Computed values

When orthorhombic BaPdAgSnGe (Imm2, no. 44) is calculated with optB86b-vdW, the conventional cell volume (10 atoms) is 238.1 Å³.
When Cs2Li2HfTe4 (C222) is calculated with r2SCAN, the conventional cell volume (Z = 2) is 694.4 Å³.
We ran r2SCAN on monoclinic Al₃GaO₆ (Pc, no. 7) and found that its conventional cell volume is 171.4 Å³ and its number of formula units Z is 2.
We ran rigid-ion Morse (force field) on cubic Sr₂ZrTiO₆ (Fm3̄m, no. 225) and found that its conventional cell volume is 525.8 Å³ and its number of formula units Z is 4.
We ran r2SCAN on tetragonal YIr₂Ge₂ (P4/nmm, no. 129) and found that its conventional cell volume is 177.2 Å³ and its number of atoms in the cell is 10.
We ran PBEsol on double perovskite Cs₂AgInF₆ and found that its conventional cell volume is 730.3 Å³, its number of formula units Z is 4 and its volume per atom is 18.26 Å³.
We ran PET-MAD-S 1.6 (machine-learned potential) on trigonal AlBN₂ (P3m1, no. 156) and found that its conventional cell volume (4 atoms) is 32.82 Å³.
When rhombohedral SbGaSe₂Te (R3m, no. 160) is calculated with LDA, the conventional cell volume (hexagonal axes) is 376.5 Å³, the number of atoms in the cell is 15 and the volume per atom is 25.10 Å³.
When monoclinic C₁₃H₉BrN₂O₂S (P2₁/c, no. 14) is calculated with HSE06+D3, the conventional cell volume is 1257 Å³ and the number of atoms in the cell is 112.
We ran SevenNet-l3i5+D3(BJ) (machine-learned potential) on monoclinic In₄Te₅O (Cm, no. 8) and found that its conventional cell volume is 670.9 Å³ and its number of atoms in the cell is 20.
We ran r2SCAN+rVV10 on monoclinic C₇H₄INO₄ (P2₁/c, no. 14) and found that its conventional cell volume is 797.0 Å³ and its number of atoms in the cell is 68.
We ran r2SCAN on tetragonal MgLu₂SiO₆ (I4/m, no. 87) and found that its conventional cell volume (20 atoms) is 198.3 Å³.
We ran r2SCAN-L on GaAl2B2Sb5 (R3m) and found that its conventional cell volume (hexagonal axes, 60 atoms) is 1484 Å³ and its volume per atom is 24.73 Å³.
We ran r2SCAN on orthorhombic Ca₂ZnSi (Amm2, no. 38) and found that its conventional cell volume (8 atoms) is 201.5 Å³.
When luberoite (Pt₅Se₄) is calculated with PET-OMATPES (a learned potential that was trained on r2SCAN), at its own relaxed structure and not DFT's, the conventional cell volume is 338.2 Å³ and the number of formula units Z is 2.
We ran MACE-MPA-0 (machine-learned potential) on tetragonal RuNi₃Cu₃ (I4mm, no. 107) and found that its conventional cell volume is 166.3 Å³, its number of atoms in the cell is 14 and its volume per atom is 11.88 Å³.
When vacancy-ordered double perovskite cesium hexachloromolybdate(IV) is calculated with PBE, the conventional cell volume is 1190 Å³, the number of formula units Z is 4 and the volume per atom is 33.06 Å³.
We ran r2SCAN+rVV10 on wurtzite indium antimonide and found that its conventional cell volume (4 atoms) is 138.7 Å³ and its volume per atom is 34.67 Å³.
We ran r2SCAN+rVV10 on rhombohedral BaZrCl₆ (R3̄, no. 148) and found that its conventional cell volume (hexagonal axes, 24 atoms) is 712.1 Å³.
When Li2NiCu3Ge2 (P4/nmm) is calculated with r2SCAN, the conventional cell volume (16 atoms) is 193.3 Å³.
When tetragonal AgAuIn₂S₄ (I4̄, no. 82) is calculated with PET-OMat-S (machine-learned potential), the conventional cell volume (Z = 2) is 400.6 Å³ and the volume per atom is 25.04 Å³.
When alpha-germanium nitride is calculated with PET-OMat-S (machine-learned potential), the conventional cell volume is 357.6 Å³ and the number of formula units Z is 4.
When rhombohedral CaBi₂Al₂O₇ (R32, no. 155) is calculated with r2SCAN, the conventional cell volume (hexagonal axes, 36 atoms) is 561.6 Å³ and the volume per atom is 15.60 Å³.
When BaRu4P12 (Im-3) is calculated with r2SCAN, the conventional cell volume is 536.5 Å³ and the number of formula units Z is 2.
When cubic strontium stannate is calculated with LDA, the conventional cell volume is 64.48 Å³ and the number of atoms in the cell is 5.
We ran r2SCAN+U on triclinic V₄O₃F₉ (P1, no. 1) and found that its conventional cell volume is 400.6 Å³, its number of atoms in the cell is 32 and its volume per atom is 12.52 Å³.
When Mg6Zn3HgS2Te8 (Cm) is calculated with HSE06, the conventional cell volume is 1213 Å³, the number of formula units Z is 2 and the volume per atom is 30.32 Å³.
When Ag4Bi4Se7S (R3m) is calculated with SevenNet-l3i5 (machine-learned potential), the conventional cell volume (hexagonal axes) is 1201 Å³ and the number of atoms in the cell is 48.
We ran PBEsol on trigonal HfWVC₃ (P3m1, no. 156) and found that its conventional cell volume (Z = 1) is 62.06 Å³.
We ran SevenNet-l3i5 (machine-learned potential) on rhombohedral Cd₂AlBiO₆ (R3, no. 146) and found that its conventional cell volume (hexagonal axes) is 369.1 Å³, its number of atoms in the cell is 30 and its volume per atom is 12.30 Å³.
When Mo4TcSi3 (I4/mcm) is calculated with r2SCAN, the conventional cell volume (Z = 4) is 449.3 Å³.
When cubic LiAl₂ (Fm3̄m, no. 225) is calculated with HSE12+SOC, the conventional cell volume is 209.0 Å³ and the number of atoms in the cell is 12.